First-principles data

Hf2S5 (space group P-1, #2) was studied in r2SCAN+rVV10, where its unit-cell volume equals 317.8 Å³, its number of formula units Z equals 2 and its volume per atom equals 22.70 Å³.
Tl2Ba2Se3 (space group R-3m, #166) was studied in r2SCAN+rVV10, where its unit cell volume (hexagonal axes) equals 736.5 Å³ and its number of formula units Z equals 3.